compound & space group & case & method & result \\
\hline
Sr$_{2}$CaGa & No. 123 & - & DFT (r2SCAN) & interband ε2 (3 eV) 3.7; interband ε2 (5 eV) 2.8 \\
Cs$_{3}$GeF$_{7}$ & No. 127 & p-type carriers & r²SCAN + SOC & Seebeck coefficient at 900 K (doping 1e+18 per cm³) 856 μV/K; Seebeck coefficient at 900 K (doping 1e+19 per cm³) 658 μV/K; Seebeck coefficient at 900 K (doping 1e+20 per cm³) 459 μV/K; Seebeck coefficient at 900 K (doping 1e+21 per cm³) 258 μV/K \\
Fr$_{2}$TaCl$_{6}$ & No. 225 & (111) facet, film thickness 6.0 Å & PET-MAD-S 1.6 (machine-learned potential) & surface energy 0.13 J/m2 \\
CF$_{5}$NS$_{2}$ & No. 2 & - & CAM-B3LYP & theoretical band gap 7.77 eV \\